r2SCAN+rVV10 predicts that Br4 K2 Na1 Rb1 in Cmcm has an electron effective mass of 0.40 mₑ.